Computed values

HISS gives trigonal AgIn2SnBi (P3m1) a lowest optical phonon at the zone centre (negative if imaginary) of 51.69 cm⁻¹.
PBEsol gives rhombohedral RbOsF6 (R-3m) (fixed CsOsF6 cell) a lowest optical phonon at the zone centre (negative if imaginary) of 22.21 cm⁻¹.
PBEsol gives trigonal Ta5ZrCN2 (P3m1) a lowest optical phonon at the zone centre (negative if imaginary) of 57.78 cm⁻¹, a resistivity from phonons at 300 K (in the basal plane) of 23.43 μΩ cm, a resistivity from phonons at 300 K (along c) of 15.00 μΩ cm, an electron-phonon coupling constant λ of 0.388 and an electrons' mean free path at 300 K of 8.611 nm.
SevenNet-0 (machine-learned potential) gives Mg6ZnGa (I4/mmm) a lowest optical phonon at the zone centre (negative if imaginary) of 49.98 cm⁻¹.
PBEsol predicts that tetragonal Ta2Al (I4/mmm) has a lowest optical phonon at the zone centre (negative if imaginary) of 146.3 cm⁻¹.
PBEsol predicts that Sr2IrH5 (I4mm) has a lowest optical phonon at the zone centre (negative if imaginary) of 112.6 cm⁻¹.
PBEsol gives trigonal TlSbTeO6 (P312) (-1% biaxial strain parallel to (0001)) a lowest optical phonon at the zone centre (negative if imaginary) of 46.24 cm⁻¹, a mean electronic relative permittivity of 3.860, a long-wavelength refractive index (mean over directions) of 1.965 and a birefringence (extraordinary less ordinary index) of -0.060.
r2SCAN predicts that triclinic ZnIn2S2Se2 (P1) (at 6 GPa) has a lowest optical phonon at the zone centre (negative if imaginary) of 71.98 cm⁻¹.
PBEsol predicts that orthorhombic TaIr (Pnma) has a lowest optical phonon at the zone centre (negative if imaginary) of 80.64 cm⁻¹, an electron-phonon coupling constant λ of 0.380 and an electrons' mean free path at 300 K of 4.449 nm.
MACE-MPA-0 (machine-learned potential) predicts that tetragonal AgCu2AsSe4 (I-42m) (fixed AgCu2AsS4 cell) has a lowest optical phonon at the zone centre (negative if imaginary) of -41.33 cm⁻¹.
PBEsol gives zinc orthosilicate-II a lowest optical phonon at the zone centre (negative if imaginary) of 101.2 cm⁻¹.
HSE06+D3(BJ) gives monoclinic Hg2Te2Se3S (Cm) (+0.75% biaxial strain parallel to (001)) a lowest optical phonon at the zone centre (negative if imaginary) of -72.81 cm⁻¹.
MACE-MPA-0 (machine-learned potential) gives rhombohedral LaCuZn2 (R3m) a lowest optical phonon at the zone centre (negative if imaginary) of 67.66 cm⁻¹.
PET-MAD-S 1.6 (machine-learned potential) gives tetragonal YRhAu2 (I-4m2) a lowest optical phonon at the zone centre (negative if imaginary) of 89.53 cm⁻¹.
PBEsol predicts that rhombohedral SrHfF6 (R-3m) has a lowest optical phonon at the zone centre (negative if imaginary) of -55.92 cm⁻¹, a mean electronic relative permittivity of 2.430, a long-wavelength refractive index (mean over directions) of 1.559 and a birefringence (extraordinary less ordinary index) of 0.027.
PET-OMat-S (machine-learned potential) predicts that trigonal Zr2Pd4ZnAl (P-3m1) has a lowest optical phonon at the zone centre (negative if imaginary) of 73.35 cm⁻¹.